We ran DFT-r2SCAN on monoclinic Al1 B4 Bi1 Ga2 O12 in No. 5 (T = 300 K) and found that its lattice thermal conductivity is 6.4 W/(m K), its isotopically pure lattice thermal conductivity is 6.4 W/(m K), its lattice thermal conductivity in 100 nm grains is 4.7 W/(m K), its lattice thermal diffusivity is 2.4 mm²/s, its isochoric heat capacity is 2.68 MJ/(m³ K) and its heat capacity weighted anharmonic linewidth percent of frequency is 1.5.

We ran DFT-r2SCAN on trigonal Cs1 H6 Na1 Ni1 in No. 149 and found that its energy above hull is 63 meV/atom, its cohesive energy is 2.47 eV/atom and its density is 2.61 g/cm³.